First-principles data

When Ba7I2Br12 (P-6) is calculated with r2SCAN+rVV10, the electrons per atom (filled shells, Ba 5p) is 6.0, the band centre from the valence band top (filled shells, Ba 5p) is -11.39 eV, the electrons per atom (filled shells, I 5p) is 5.7, the band centre from the valence band top (filled shells, I 5p) is -0.48 eV, the electrons per atom (filled shells, Br 4p) is 5.8 and the band centre from the valence band top (filled shells, Br 4p) is -1.32 eV.
We ran r2SCAN on Sc2Fe12P7 (Pm) and found that its electrons per atom (filled shells, Sc 3d) is 2.1, its band centre from the Fermi level (filled shells, Sc 3d) is -2.91 eV, its electrons per atom (filled shells, Fe 3d) is 6.8, its band centre from the Fermi level (filled shells, Fe 3d) is -2.81 eV, its electrons per atom (filled shells, P 3p) is 3.9 and its band centre from the Fermi level (filled shells, P 3p) is -5.40 eV.
When RbAuI2Br (C2/m, monoclinic) is calculated with r2SCAN+rVV10, the electrons per atom (filled shells, Rb 4p) is 6.0, the band centre from the valence band top (filled shells, Rb 4p) is -10.46 eV, the electrons per atom (filled shells, Au 5d) is 9.5, the band centre from the valence band top (filled shells, Au 5d) is -3.58 eV, the electrons per atom (filled shells, I 5p) is 5.3 and the band centre from the valence band top (filled shells, I 5p) is -1.92 eV.
When LaSnF7 (P2_1, monoclinic) is calculated with r2SCAN, the electrons per atom (filled shells, Sn 5p) is 0.6, the band centre from the valence band top (filled shells, Sn 5p) is -3.14 eV, the electrons per atom (filled shells, F 2p) is 5.6 and the band centre from the valence band top (filled shells, F 2p) is -1.37 eV.
When SrPbSiO4 (P2_12_12_1, orthorhombic) is calculated with r2SCAN, the electrons per atom (filled shells, O 2p) is 5.1 and the band centre from the valence band top (filled shells, O 2p) is -2.16 eV.
When K4IrO6 (R-3c, rhombohedral) is calculated with r2SCAN, the electrons per atom (filled shells, K 3p) is 5.9, the band centre from the valence band top (filled shells, K 3p) is -12.64 eV, the electrons per atom (filled shells, Ir 5d) is 5.7, the band centre from the valence band top (filled shells, Ir 5d) is -6.30 eV, the electrons per atom (filled shells, O 2p) is 4.9 and the band centre from the valence band top (filled shells, O 2p) is -2.49 eV.
We ran r2SCAN on Zr2AlC (R-3m, rhombohedral) and found that its electrons per atom (filled shells, Zr 4d) is 2.9, its band centre from the Fermi level (filled shells, Zr 4d) is -2.46 eV, its electrons per atom (filled shells, Al 3p) is 2.3, its band centre from the Fermi level (filled shells, Al 3p) is -2.10 eV, its electrons per atom (filled shells, C 2p) is 3.2 and its band centre from the Fermi level (filled shells, C 2p) is -3.18 eV.
When Hg3SiO2F6 (P-3m1, trigonal) is calculated with r2SCAN+rVV10, the electrons per atom (filled shells, Hg 5d) is 9.8, the band centre from the valence band top (filled shells, Hg 5d) is -4.25 eV, the electrons per atom (filled shells, Si 3p) is 0.6, the band centre from the valence band top (filled shells, Si 3p) is -4.78 eV, the electrons per atom (filled shells, O 2p) is 5.1 and the band centre from the valence band top (filled shells, O 2p) is -2.44 eV.
When CdAt2 (P-3m1, trigonal) is calculated with r2SCAN+rVV10, the electrons per atom (filled shells, Cd 4d) is 10, the band centre from the valence band top (filled shells, Cd 4d) is -8.08 eV, the electrons per atom (filled shells, At 6p) is 5.5 and the band centre from the valence band top (filled shells, At 6p) is -1.57 eV.
When Y2Mg3In (Fmmm, orthorhombic) is calculated with r2SCAN, the electrons per atom (filled shells, Y 4d) is 2.4, the band centre from the Fermi level (filled shells, Y 4d) is -1.29 eV, the electrons per atom (filled shells, In 5s) is 1.4, the band centre from the Fermi level (filled shells, In 5s) is -5.68 eV, the electrons per atom (filled shells, In 5p) is 3.2 and the band centre from the Fermi level (filled shells, In 5p) is -1.84 eV.
We ran r2SCAN on Sc2CoZn16 (R3m, rhombohedral) and found that its electrons per atom (filled shells, Sc 3d) is 2.3, its band centre from the Fermi level (filled shells, Sc 3d) is -1.52 eV, its electrons per atom (filled shells, Co 3d) is 7.9, its band centre from the Fermi level (filled shells, Co 3d) is -2.17 eV, its electrons per atom (filled shells, Zn 3d) is 10 and its band centre from the Fermi level (filled shells, Zn 3d) is -7.79 eV.
When Na2SnS3·7H2O (P-1, triclinic) is calculated with r2SCAN+rVV10, the electrons per atom (filled shells, H 1s) is 0.4, the band centre from the valence band top (filled shells, H 1s) is -7.23 eV, the electrons per atom (filled shells, S 3p) is 4.8 and the band centre from the valence band top (filled shells, S 3p) is -1.13 eV.
When LuNi2Si2 (I4/mmm, tetragonal) is calculated with r2SCAN, the electrons per atom (filled shells, Si 3p) is 3.1 and the band centre from the Fermi level (filled shells, Si 3p) is -3.91 eV.
We ran r2SCAN+rVV10 on Cs6PbS4 (P6_3mc, hexagonal) and found that its electrons per atom (filled shells, Cs 5p) is 5.9, its band centre from the valence band top (filled shells, Cs 5p) is -9.07 eV, its electrons per atom (filled shells, Pb 6s) is 1.9, its band centre from the valence band top (filled shells, Pb 6s) is -7.03 eV, its electrons per atom (filled shells, Pb 6p) is 1.8 and its electrons per atom (filled shells, S 3p) is 5.2.
When Ti6IrAs2 (P-62m, hexagonal) is calculated with r2SCAN, the electrons per atom (filled shells, As 4p) is 3.9 and the band centre from the Fermi level (filled shells, As 4p) is -4.14 eV.
When C11H13CuNO6 (P2_1, monoclinic) is calculated with r2SCAN+rVV10, the electrons per atom (filled shells, N 2p) is 3.7, the band centre from the valence band top (filled shells, N 2p) is -5.56 eV, the electrons per atom (filled shells, H 1s) is 0.6, the band centre from the valence band top (filled shells, H 1s) is -6.11 eV, the electrons per atom (filled shells, Cu 3d) is 9.3 and the band centre from the valence band top (filled shells, Cu 3d) is -1.91 eV.
When HfPt2Zn (I4/mmm, tetragonal) is calculated with r2SCAN, the electrons per atom (filled shells, Hf 5d) is 3.2, the band centre from the Fermi level (filled shells, Hf 5d) is -3.82 eV, the electrons per atom (filled shells, Pt 5d) is 9.0, the band centre from the Fermi level (filled shells, Pt 5d) is -4.45 eV, the electrons per atom (filled shells, Zn 3d) is 9.9 and the band centre from the Fermi level (filled shells, Zn 3d) is -8.12 eV.
We ran r2SCAN on Rh3Ir4Pt2 (C2/m, monoclinic) and found that its electrons per atom (filled shells, Rh 4d) is 8.2, its band centre from the Fermi level (filled shells, Rh 4d) is -3.24 eV, its electrons per atom (filled shells, Ir 5d) is 7.8, its band centre from the Fermi level (filled shells, Ir 5d) is -3.85 eV, its electrons per atom (filled shells, Pt 5d) is 8.8 and its band centre from the Fermi level (filled shells, Pt 5d) is -4.05 eV.
When HfP2Se6 (R3) is calculated with r2SCAN+rVV10, the electrons per atom (filled shells, Hf 5d) is 2.6, the electrons per atom (filled shells, P 3p) is 3.0, the electrons per atom (filled shells, Se 4p) is 4.4 and the band centre from the valence band top (filled shells, Se 4p) is -2.15 eV.
We ran r2SCAN+U on BiMnRhO6 (P4_2nm, tetragonal) and found that its electrons per atom (filled shells, Bi 6s) is 1.1, its band centre from the Fermi level (filled shells, Bi 6s) is -9.76 eV, its electrons per atom (filled shells, Bi 6p) is 1.1, its band centre from the Fermi level (filled shells, Bi 6p) is -5.58 eV, its electrons per atom (filled shells, Mn 3d) is 4.8 and its band centre from the Fermi level (filled shells, Mn 3d) is -4.74 eV.
When HfTi4In (Cmmm, orthorhombic) is calculated with r2SCAN, the electrons per atom (filled shells, In 5p) is 2.7 and the band centre from the Fermi level (filled shells, In 5p) is -2.58 eV.
When LaAcPa2O8 (I-4m2, tetragonal) is calculated with r2SCAN, the electrons per atom (filled shells, Ac 5f) is 0.5, the band centre from the valence band top (filled shells, Ac 5f) is -1.57 eV, the electrons per atom (filled shells, Pa 6d) is 1.5, the band centre from the valence band top (filled shells, Pa 6d) is -3.06 eV, the electrons per atom (filled shells, Pa 5f) is 1.4 and the band centre from the valence band top (filled shells, Pa 5f) is -1.56 eV.
When ScGaAl (Pnma, orthorhombic) is calculated with r2SCAN, the electrons per atom (filled shells, Sc 3d) is 1.9, the band centre from the Fermi level (filled shells, Sc 3d) is -1.65 eV, the electrons per atom (filled shells, Ga 4s) is 1.1, the band centre from the Fermi level (filled shells, Ga 4s) is -7.04 eV, the electrons per atom (filled shells, Ga 4p) is 2.6 and the band centre from the Fermi level (filled shells, Ga 4p) is -3.08 eV.
When Cs2HgSeBr6 (I4/mmm, tetragonal) is calculated with r2SCAN+rVV10, the electrons per atom (filled shells, Cs 5p) is 6.0, the band centre from the valence band top (filled shells, Cs 5p) is -7.93 eV, the electrons per atom (filled shells, Hg 5d) is 9.9, the band centre from the valence band top (filled shells, Hg 5d) is -6.84 eV, the electrons per atom (filled shells, Se 4p) is 3.7 and the electrons per atom (filled shells, Br 4p) is 5.5.
When Sc2Mg2Fe (I4/mmm, tetragonal) is calculated with r2SCAN, the electrons per atom (filled shells, Sc 3d) is 2.0, the band centre from the Fermi level (filled shells, Sc 3d) is -1.31 eV, the electrons per atom (filled shells, Fe 3d) is 6.8 and the band centre from the Fermi level (filled shells, Fe 3d) is -1.94 eV.
When SrRu2O6 (P-31m) is calculated with r2SCAN, the electrons per atom (filled shells, Ru 4d) is 5.6, the band centre from the valence band top (filled shells, Ru 4d) is -4.25 eV, the electrons per atom (filled shells, O 2p) is 4.9 and the band centre from the valence band top (filled shells, O 2p) is -3.43 eV.
We ran r2SCAN on Hf2InN (R3m, rhombohedral) and found that its electrons per atom (filled shells, N 2p) is 4.0 and its band centre from the Fermi level (filled shells, N 2p) is -5.87 eV.
We ran r2SCAN on shirokshinite (KNaMg2Si4O10F2) and found that its electrons per atom (filled shells, F 2p) is 5.8 and its band centre from the valence band top (filled shells, F 2p) is -1.89 eV.
We ran r2SCAN on K3LuSi2O7 (P63/mmc) and found that its electrons per atom (filled shells, Si 3p) is 0.9, its band centre from the valence band top (filled shells, Si 3p) is -3.80 eV, its electrons per atom (filled shells, O 2p) is 5.2 and its band centre from the valence band top (filled shells, O 2p) is -2.21 eV.
We ran r2SCAN+rVV10 on NaCd2GaTe4 (I-42m) and found that its electrons per atom (filled shells, Cd 4d) is 10, its band centre from the valence band top (filled shells, Cd 4d) is -8.27 eV, its electrons per atom (filled shells, Ga 4s) is 1.1, its band centre from the valence band top (filled shells, Ga 4s) is -6.97 eV, its electrons per atom (filled shells, Ga 4p) is 1.9 and its electrons per atom (filled shells, Te 5s) is 1.8.
We ran r2SCAN on Pd12Cu3Sn (P4/mmm) and found that its electrons per atom (filled shells, Sn 5p) is 2.4 and its band centre from the Fermi level (filled shells, Sn 5p) is -4.34 eV.
When Rb6Mn3Br14 (P3, trigonal) is calculated with r2SCAN+U+rVV10, the electrons per atom (filled shells, Rb 4p) is 6.0, the band centre from the Fermi level (filled shells, Rb 4p) is -9.47 eV, the electrons per atom (filled shells, Mn 3d) is 5.2, the band centre from the Fermi level (filled shells, Mn 3d) is -3.31 eV, the electrons per atom (filled shells, Br 4p) is 5.6 and the band centre from the Fermi level (filled shells, Br 4p) is -1.63 eV.